Calculated properties

Crystal & Symmetry & Theory & Result \\
\hline
low-cristobalite aluminum orthophosphate & - & SevenNet-l3i5 (machine-learned potential) & unit cell volume (Z = 4) 383.0 Å³ \\
tetragonal Hf$_{2}$VC$_{3}$ & I4/mmm & r2SCAN+SOC & unit cell volume 136.5 Å³; number of atoms in the cell 12; volume per atom 11.38 Å³ \\
orthorhombic HfZrSi & Fmmm & r2SCAN & unit cell volume (24 atoms) 454.8 Å³ \\
rhombohedral Sc$_{4}$AlN$_{5}$ & R$\bar{3}$m & PBEsol & unit cell volume (hexagonal axes) 317.4 Å³; number of atoms in the cell 30 \\
rhombohedral LiLu$_{2}$NbO$_{6}$ & R3 & PBEsol & unit cell volume (hexagonal axes) 373.3 Å³; number of formula units Z 3 \\
tetragonal Au$_{2}$AgAl & P4/mmm & HISS & unit cell volume (4 atoms) 66.80 Å³ \\
tetragonal Gd$_{2}$O$_{2}$Te (gadolinium oxytelluride) & I4/mmm & PBEsol & unit cell volume 191.6 Å³; number of formula units Z 2 \\
cubic Rb$_{2}$PoBr$_{6}$ & Fm$\bar{3}$m & HSE06 & unit cell volume (Z = 4) 1369 Å³ \\